V2RuPd [P4/nmm]; DFT (r2SCAN); unit cell volume (8 atoms) 111.3 Å³
LaAgSb [#187]; hybrid DFT (HSE06); unit cell volume 81.55 Å³; number of atoms in the cell 3
GdRu2Si [#63]; DFT (r2SCAN); unit cell volume 287.7 Å³; number of formula units Z 4
Ta2AuGa [#35]; rSCAN; unit cell volume 137.2 Å³; number of formula units Z 2
In4AlPSb4 [#160]; DFT (r2SCAN); unit cell volume (hexagonal axes) 961.9 Å³; number of formula units Z 3
LaVTeO6 [#113]; r2SCAN+rVV10; unit cell volume (18 atoms) 254.3 Å³; volume per atom 14.13 Å³
Pt2Si [P-62m]; DFT-PBEsol; unit cell volume (Z = 3) 129.3 Å³
ordered MgTe0.8S0.2 [#119]; r2SCAN+rVV10; unit cell volume (20 atoms) 616.6 Å³